Simulation summary

DFT-r2SCAN predicts that TiV2O7 (C2/c) has a volume of the conventional unit cell of 722.0 Å³ and a number of formula units Z of 4.
MACE-MPA-0 (machine-learned potential) gives HgPbSe2 (P-4m2) a conventional cell volume (4 atoms) of 144.2 Å³.
PET-OMat-S (machine-learned potential) gives La3ZnIn2 (P4/mmm) a cell volume of 177.2 Å³ and a number of atoms in the cell of 6.
DFT-r2SCAN gives CdNiTe (F-43m) a cell volume V of 241.3 Å³ and a number of atoms in the cell of 12.
MEAM (force field) predicts that MgY2 (P4/mmm) has a cell volume of 172.7 Å³ and a number of atoms in the cell of 6.
r2SCAN+D3(BJ) predicts that Ge4SF6 (R3) has a conventional cell volume (hexagonal axes) of 587.3 Å³, a number of atoms in the cell of 33 and a volume per atom of 17.80 Å³.
DFT-r2SCAN predicts that Ni20Ga3B6 (Fm-3m) has a unit cell volume of 1124 Å³ and a number of atoms in the cell of 116.
DFT-r2SCAN gives ZnBeSi2O6 (C222) a volume of the conventional unit cell of 246.2 Å³ and a number of atoms in the cell of 20.
DFT-PBEsol gives Pd2Ag2Al (I4/mmm) a conventional cell volume of 151.3 Å³ and a number of atoms in the cell of 10.
MACE-MPA-0+D3(BJ) (machine-learned potential) predicts that C2BiO3 (C2/m) has a unit cell volume of 348.8 Å³ and a number of formula units Z of 4.
DFT-r2SCAN predicts that ditantalum boride (R3m) has a volume of the conventional unit cell (hexagonal axes) of 252.5 Å³ and a number of atoms in the cell of 18.
SevenNet-0 (machine-learned potential) predicts that Mn3Al (Fm-3m) (remark: not the ground state) has a unit cell volume of 187.1 Å³ and a number of formula units Z of 4.
r2SCAN+U gives InTiO3 (P21/c) a unit-cell volume of 1127 Å³ and a number of atoms in the cell of 80.
PBE+U predicts that Eu3Pt7C2 (R-3m) has a volume of the unit cell (hexagonal axes) of 628.2 Å³ and a number of formula units Z of 3.
DFT-r2SCAN gives Ti4Mn3Rh (P4/mmm) a unit cell volume (8 atoms) of 107.3 Å³.
revPBE gives PtSn4 (Ccce) a unit cell volume (20 atoms) of 512.4 Å³.